Crystal  Space group  Functional  Result
O₅PV  C2/c  PBEsol  volume of the unit cell (Z = 4) 317.9 Å³
Al₃Co₃Li₃Nb₂Ta  Imm2  HSE06  unit-cell volume 305.5 Å³; number of formula units Z 2; volume per atom 12.73 Å³
In₈IrLa₂  P4/mmm  optB88-vdW  unit cell volume (Z = 1) 285.9 Å³
In3AsN2  Cmc21  PBEsol  volume of the conventional unit cell 450.9 Å³; number of atoms in the cell 24
CuMo  R-3m  PBE  volume of the conventional unit cell (hexagonal axes, 6 atoms) 85.33 Å³
GeLi₂O₃  Cmc2₁  r²SCAN  volume of the conventional unit cell 253.4 Å³; number of atoms in the cell 24; volume per atom 10.56 Å³
Sr6Ag3Al2Sn  C2  PBEsol  unit cell volume 760.7 Å³; number of atoms in the cell 24; volume per atom 31.70 Å³
Co₃Fe₈O₁₆  P2  r2SCAN+U  unit-cell volume 291.6 Å³; number of formula units Z 1